Task: estimate the r2SCAN+rVV10 result for zinc tin antimonide (110)/YNiSb(110).
Answer: separation work 1.84 J m⁻², shortest film–substrate distance 2.62 angstrom and dipole potential step across the interface 0.69 eV

Q: What does r2SCAN+rVV10 give for Pnma GdScO3(100) on Fm-3m LaN(100)?
A: The separation work is 1.04 J m⁻², the shortest film–substrate distance is 2.29 angstrom and the dipole potential step across the interface is 0.604 eV.

Task: estimate the r2SCAN+rVV10 result for gallium phosphide (111)B/trigonal lanthanum oxide (0001).
Answer: separation work 1.01 J m⁻², shortest film–substrate distance 1.82 angstrom and dipole potential step across the interface 0.84 eV

Q: What does r2SCAN+rVV10 give for yttrium phosphide (100)/KLaTe2(11-20), fit 2 (remark: this method failed a lab check: work of separation)?
A: The separation work is 0.563 J m⁻².

Task: estimate the r2SCAN+rVV10 result for Fm-3m NaF(100) on Pm-3m BaZrO3(100).
Answer: separation work 0.73 J m⁻², shortest film–substrate distance 2.23 angstrom and dipole potential step across the interface -0.76 eV

Task: estimate the r2SCAN+rVV10 result for triiron aluminide (110)/body-centered cubic tungsten(110).
Answer: separation work 5.17 J m⁻², shortest film–substrate distance 2.59 angstrom and Φ(film) − Φ(substrate) -0.265 eV

Q: What does r2SCAN+rVV10 give for vanadium phosphide (10-10)/silver(100)?
A: The separation work is 1.79 J m⁻², the shortest film–substrate distance is 2.54 angstrom and the Φ(film) − Φ(substrate) is 0.497 eV.

Task: estimate the r2SCAN+rVV10 result for C2/m TiO(201) on Im-3m W(110), fit 3.
Answer: separation work 3.61 J m⁻², shortest film–substrate distance 2.13 angstrom and Φ(film) − Φ(substrate) -2.11 eV

Q: What does r2SCAN+rVV10 give for P63/mmc BaAgP(0001) on Fm-3m CaF2(111)?
A: The separation work is 0.24 J m⁻², the shortest film–substrate distance is 2.82 angstrom and the dipole potential step across the interface is 0.70 eV.

Task: estimate the r2SCAN+rVV10 result for iridium oxide (100)/copper(110).
Answer: separation work 2.41 J m⁻², shortest film–substrate distance 1.92 angstrom and Φ(film) − Φ(substrate) 1.56 eV

Task: estimate the r2SCAN+rVV10 result for a film of ruthenium(0001) on vanadium nitride (110).
Answer: ideal work of separation (W_sep) 4.18 J m⁻², metal–substrate work of adhesion Wa (not exceeding 2σ_metal) 4.18 J m⁻², wetting angle 73.3 degrees and metal–substrate distance 1.78 angstrom

Q: What does r2SCAN+rVV10 give for FeCo(110)/scandium oxide (110) (remark: this method failed a lab check: work of separation)?
A: The separation work is 1.44 J m⁻².